Calculated properties

According to SCAN+rVV10, the (11-20) surface of LaAuO [R-3m] (4.1 Å film) has a surface electron affinity of 2.66 eV. At the DFT (r2SCAN) level, A-type dysprosium oxide(0001) surface (O-terminated, with Dy beneath, from the bulk band edges) (remark: 4f levels left out) shows a surface electron affinity of 1.77 eV. According to DFT (r2SCAN), the (-311) surface of Gd5Y11O24 [P1] (ending in 3 O over 3 O, 3 O, 3 O and Gd3Y3, from the bulk band edges) has a surface electron affinity of 1.65 eV. According to DFT (PBEsol), Zn2PAt(110) surface [I-42d, #122] (6.3 Å thick film) has a surface electron affinity of 3.83 eV. At the hybrid DFT (HSE06) level, C4H4N4O2Zn(10-2) surface [P21/c, #14] (H-terminated, with O beneath, from the bulk band edges) shows a surface electron affinity of 1.59 eV. At the hybrid DFT (HSE06) level, SrRuTaO6(0001) surface [P312, #149] (terminated by a half layer of Sr, with 3 O beneath, from the bulk band edges) shows a surface electron affinity of 2.29 eV. At the hybrid DFT (HSE06) level, the (100) surface of Ba3Ga10GeO20 [C2/m] (ending in 2 O over Ba, from the bulk band edges) shows a surface electron affinity of 1.79 eV. At the DFT (PBEsol) level, a sheet of SnS (on the lattice of SnSe) shows an electron affinity of 3.52 eV. At the rev-vdW-DF2 level, Cd5S2Se3(11-20) surface [R3m, #160] (6.3 Å thick film) shows a surface electron affinity of 4.29 eV. At the DFT (r2SCAN) level, CdBeS2(100) surface [Pmc21, #26] (CdS-terminated, with BeS beneath, from the bulk band edges) shows a surface electron affinity of 2.99 eV. In the lab, CuInS2 (chalcopyrite, I-42d) shows a surface electron affinity of 4.04 eV. According to DFT (r2SCAN), chalcopyrite copper indium sulfide(101) surface (Cu-terminated, with S beneath, from the bulk band edges) has a surface electron affinity of 4.89 eV. At the DFT (r2SCAN) level, rhombohedral K2Sn2O3(01-15) surface (terminated by a half layer of KO, with Sn beneath, from the bulk band edges) shows a surface electron affinity of 1.97 eV.